DFT results

- Ga3VO7 in R3m: r²SCAN volume of the unit cell (hexagonal axes) 394.7 Å³, number of atoms in the cell 33, volume per atom 11.96 Å³
- TaOI2 in C2/m, no. 12: optB86b-vdW unit-cell volume (Z = 4) 430.9 Å³
- cubic spinel V2AlO4: DFT-LDA volume of the unit cell 520.3 Å³, number of atoms in the cell 56, volume per atom 9.290 Å³
- Hf3TiPt18In2 in I4mm, no. 107: PET-OMAD-S (machine-learned potential) volume of the conventional unit cell 751.3 Å³, number of formula units Z 2, volume per atom 15.65 Å³